Ni2GaAl3 in P-4m2 was studied in DFT-r2SCAN, where its spectral position of the reflectivity minimum equals 470 nm and its minimum reflectance of the dip equals 36 %.
Within MACE-MPA-0 (machine-learned potential), MoCo2IrSi5 in Cm is found to have a VRH shear modulus G of 49.09 GPa, a Hill-averaged Young's modulus of 134.5 GPa, a Hill-averaged Poisson ratio of 0.370, a speed of sound (longitudinal, polycrystalline) of 5.840 km s⁻¹, an isotropic aggregate VS of 2.652 km s⁻¹ and a Debye temperature ΘD from the average sound velocity of 365.5 K.
C11H16Cl2CuN4 in P-1 was studied in r2SCAN+rVV10, where its C 2p orbital occupancy per atom equals 2.8, its occupied C 2p band centre relative to the VBM equals -4.65 eV, its Cl 3p orbital occupancy per atom equals 5.6 and its occupied Cl 3p band centre relative to the VBM equals -1.89 eV.
P2Se3 in P21/c was studied in diffusion Monte Carlo on cohesion (with LDA's fixed nodes, against r2SCAN+rVV10), where its DMC correction to the cohesive energy equals -0.18 eV per atom.
LaTe3 in Cmcm was studied in r2SCAN + spin-orbit coupling (remark: The undoped crystal's own electrons and holes change the coefficient by 10 μV/K or more up to 10²¹ per cm³ at 300 K, up to 10²¹ at 600 K and up to 10²¹ at 900 K, and the second set's often at heavier doping and lower temperature too. Those values, of which some even have their sign reversed, hang on the overlap, and on giving electrons and holes the same relaxation time. r2SCAN can close a real gap. HSE06 gives these bands no gap), where its conductivity-to-relaxation-time ratio (undoped, a direction, 300 K) equals 990 ×10¹⁸ per Ω m s, its conductivity-to-relaxation-time ratio (undoped, a direction, 600 K) equals 990 ×10¹⁸ per Ω m s, its conductivity-to-relaxation-time ratio (undoped, a direction, 900 K) equals 990 ×10¹⁸ per Ω m s, its intrinsic b-axis conductivity normalised by the relaxation time τ at room temperature equals 3.5 ×10¹⁸ per Ω m s, its intrinsic b-axis conductivity normalised by the relaxation time τ at 600 K equals 3.7 ×10¹⁸ per Ω m s and its intrinsic b-axis conductivity normalised by the relaxation time τ at 900 K equals 4.3 ×10¹⁸ per Ω m s.
MgSbS2Br in C2/m was studied in PET-OMat-S (machine-learned potential) (remark: without LO-TO splitting), where its highest optical phonon frequency at Γ equals 325 1/cm.
The Ga vacancy (V_Ga) in YAg2GaS4 in P1 (1a site (0.43, 0.55, 0.52), most favorable growth conditions for the defect) was studied in r2SCAN with HSE06 band edges (remark: further charges may be stable), where its formation energy in the +1 charge state with the Fermi level at the valence band maximum equals 0.83 eV, its formation energy in the -1 charge state with the Fermi level at the valence band maximum equals 1.29 eV, its formation energy in the -2 charge state with the Fermi level at the valence band maximum equals 2.09 eV and its formation energy in the -3 charge state with the Fermi level at the valence band maximum equals 3.08 eV.
an a-AlBO3 gate dielectric on InGaAs2 was studied in DFT-r2SCAN (remark: a learned potential made the glass; this method failed its lab check), where its insulator density equals 2.265 g/cc and its ε_inf (insulator) equals 2.307.
P-type conduction in CLYC (Cs2LiYCl6) was studied in HSE06 + spin-orbit coupling, where its Seebeck coefficient at 900 K and a carrier concentration of 1e+18 cm⁻³ equals 828 uV/K, its Seebeck coefficient at 900 K and a carrier concentration of 1e+19 cm⁻³ equals 630 uV/K, its Seebeck coefficient at 900 K and a carrier concentration of 1e+20 cm⁻³ equals 431 uV/K and its Seebeck coefficient at 900 K and a carrier concentration of 1e+21 cm⁻³ equals 234 uV/K.
Within PBEsol+DMFT at 600 K, MgCoO2 in P4/mmm (double counting: following, bands: pbesol, kelvin: 600) is found to have a relative contribution of one type of magnetic ion to the states at the poorer band edge (DMFT) of 85 %.
Al on Zr's site next to Ta on Hf's site in HfZrO4 in Pc (an ordered alloy) was studied in PBE0, where its pair binding energy (isolated defects minus complex) for Al_Zr× + Ta_Hf• → (Al_Zr–Ta_Hf)• equals 0.21 eV, its pair binding energy (isolated defects minus complex) for Al_Zr′ + Ta_Hf• → (Al_Zr–Ta_Hf)× equals 0.34 eV, its pair binding energy (isolated defects minus complex) for Al_Zr′ + Ta_Hf× → (Al_Zr–Ta_Hf)′ equals 0.07 eV and its pair binding energy (isolated defects minus complex) for Al_Zr′ + Ta_Hf′ → (Al_Zr–Ta_Hf)′′ equals -0.02 eV.
Within DFT-r2SCAN, YPd5Ga2 in I4/mmm is found to have a stiffness coefficient c11 of 208 GPa, a stiffness coefficient c12 of 113 GPa, a stiffness coefficient c13 of 118 GPa, a stiffness coefficient c33 of 203 GPa, a stiffness coefficient c44 of 73.1 GPa and a stiffness coefficient c66 of 62.1 GPa.